First-principles data

SrF2(110) (Fm-3m) covered by Nb(111) (Im-3m), fit 4 / r2SCAN+rVV10 with HSE06 band edges (remark: this method failed a lab check: a barrier's change between two metals on one substrate) / electron barrier height: 2.06 eV / hole barrier height: 7.01 eV
LaCo2Al3 [Cmcm] / DFT-r2SCAN / V_zz(La): -14.6 ×10²¹ V/m² / EFG asymmetry parameter η at the La site: 0.24 / size of the La NMR quadrupolar coupling C_Q: 72.6 MHz / La NQR frequency ν_NQR (highest line): 15.5 MHz / V_zz(Co): 1.75 ×10²¹ V/m² / EFG asymmetry parameter η at the Co site: 0.76
Ba2ScSbO6 [Fm-3m], Zr_Sc defect, Δμ at the growth limit of lowest defect ΔH_f / r2SCAN with HSE06 band edges / defect formation energy ΔH_D,q (q = +1, E_F = E_V): -3.10 eV
Ba2Au3As [Fmmm] / DFT-r2SCAN / absorption cross section per unit volume of a small sphere in water from 400 to 700 nm: 21 μm²/μm³ / absorption cross section per unit volume of a small sphere in water from 700 to 1350 nm: 5.1 μm²/μm³
Ca5In2Si2 [Cmce] / DFT-r2SCAN / interband ε_2 averaged over 800–2500 nm: 25
ZrMo2(111) (Fd-3m)/Ag3Sn(100) (Pmmn) stack / r2SCAN+rVV10 / work of separation W_sep: 3.55 J m-2 / shortest distance across the interface: 2.89 Å / junction contact potential: 0.308 eV
FeNi15Zn4 [P4/mmm] / DFT-r2SCAN / m(Fe): 3.14 Bohr magnetons
C4H7ON [P-1] / r2SCAN+rVV10 / avg. on-site spring constant k of C: 825 N/m / avg. on-site spring constant k of H: 230 N/m / avg. on-site spring constant k of O: 427 N/m / avg. on-site spring constant k of N: 795 N/m